{"formula": "CuRhIrSi", "sg": "F-43m, no. 216", "xc": "LDA (VWN)", "DOS near EF (about ±0.2 eV) [states/eV per atom]": 0.349, "mean carrier speed at the Fermi energy [10⁵ m/s]": 6.154}
{"formula": "Co2Mg2Ge", "sg": "P4/mbm, no. 127", "xc": "PBEsol+SOC", "DOS near EF (about ±0.2 eV) [states/eV per atom]": 0.747, "largest local spin magnetic moment μ_spin [μ_B]": 0.102, "maximum absolute m_orb over all atomic sites [μ_B]": 0.002}
{"formula": "Ti2Bi", "sg": "I4/mmm", "xc": "AM05", "DOS near EF (about ±0.2 eV) [states/eV per atom]": 1.233}
{"formula": "BaAuSi", "sg": "Pmma", "xc": "rSCAN", "remark": "doubtful", "DOS near EF (about ±0.2 eV) [states/eV per atom]": 0.354}
{"formula": "Sc2Si3", "sg": "Imm2, no. 44", "case": "at the lattice parameters of Y2Si3", "xc": "rSCAN", "DOS near EF (about ±0.2 eV) [states/eV per atom]": 0.382}
{"formula": "PtAl5", "sg": "P-3m1", "xc": "r²SCAN+SOC", "DOS near EF (about ±0.2 eV) [states/eV per atom]": 0.361}
{"formula": "CoNbTa2Zr2", "sg": "C2/m, no. 12", "case": "+2% uniaxial strain parallel to [001]", "xc": "MS1", "DOS near EF (about ±0.2 eV) [states/eV per atom]": 0.731}
{"formula": "CdLi2Ge", "sg": "Fm-3m, no. 225", "xc": "rVV10", "DOS near EF (about ±0.2 eV) [states/eV per atom]": 0.350, "mean carrier speed at the Fermi energy [10⁵ m/s]": 8.586, "Voigt–Reuss–Hill shear modulus [GPa]": 17.17, "E_VRH [GPa]": 44.98, "C11 [GPa]": 46.05, "C12 [GPa]": 36.06}
{"formula": "IrTiO4", "sg": "Pmn21, no. 31", "case": "(010) surface plane, 9.1 Å thick", "xc": "LDA", "remark": "doubtful: the average over energy may be far from the value at the Fermi level itself, and can even change the other way", "DOS near EF (about ±0.2 eV) [states/eV per atom]": 0.411}
{"formula": "CaLaAuCu", "sg": "P3m1", "case": "on the lattice of CaLaIrCu", "xc": "GGA-PBEsol", "DOS near EF (about ±0.2 eV) [states/eV per atom]": 0.901, "mean carrier speed at the Fermi energy [10⁵ m/s]": 2.672, "unscreened plasma energy averaged over polarisation directions [eV]": 3.271, "unscreened plasma energy in the basal plane [eV]": 3.381, "Drude ħω_p (c-axis component) [eV]": 3.038, "⟨ρλ⟩ (orientational average) [10⁻¹⁶ Ω m²]": 15.62}
{"formula": "IrRhZn4Si2", "sg": "P-6m2", "case": "(11-20) surface, 10.1 Å film", "xc": "SOGGA", "DOS near EF (about ±0.2 eV) [states/eV per atom]": 0.316}
{"formula": "ZrLiSe2", "sg": "P-3m1, no. 164", "case": "+1.5% uniaxial deformation along [0001], cell otherwise fixed", "xc": "r²SCAN", "DOS near EF (about ±0.2 eV) [states/eV per atom]": 0.408, "mean carrier speed at the Fermi energy [10⁵ m/s]": 5.128, "E_strain [meV per atom]": 1.316, "σ (uniaxial, tension positive) [GPa]": 1.357}